Calculated properties

lead oxide PbO2 in Pm | DFT-r2SCAN (remark: the magnetic order is undecided) | net moment 0.01 μB per formula unit